{"formula": "Cs3NaCr2O8", "sg": "P-3m1", "xc": "r2SCAN", "C_v(50 K) [J/(mol K)]": 113, "C_v(100 K) [J/(mol K)]": 178, "C_v(200 K) [J/(mol K)]": 241, "C_v(298 K) [J/(mol K)]": 274, "C_v(600 K) [J/(mol K)]": 321, "C_v(1000 K) [J/(mol K)]": 337}
{"formula": "Ge1 Se4 Ta1", "sg": "No. 12", "xc": "r²SCAN+rVV10", "formation energy relative to the convex hull [meV per atom]": 58, "atomisation energy per atom [eV atom⁻¹]": 4.43, "DOS(E_F) [per eV per atom]": 0.34, "unrenormalised electronic heat capacity coefficient [mJ/(mol K²)]": 4.74, "crystallographic density D_x [g/cm3]": 6.73, "formation energy E_f calculated with spin–orbit coupling (SOC) [eV atom⁻¹]": -0.562}
{"formula": "Al1 Ba2 Ga3 Mg4", "sg": "No. 115", "xc": "r2SCAN", "formation energy relative to the convex hull [meV per atom]": 79, "atomisation energy per atom [eV atom⁻¹]": 2.57, "DOS(E_F) [per eV per atom]": 0.56, "unrenormalised electronic heat capacity coefficient [mJ/(mol K²)]": 13.2, "crystallographic density D_x [g/cm3]": 3.83}
{"formula": "Ba2 Ce1 O6 Sc1", "sg": "No. 87", "xc": "r2SCAN", "formation energy relative to the convex hull [meV per atom]": 72, "atomisation energy per atom [eV atom⁻¹]": 6.13, "DOS(E_F) [per eV per atom]": 0.55, "unrenormalised electronic heat capacity coefficient [mJ/(mol K²)]": 12.9, "crystallographic density D_x [g/cm3]": 5.87}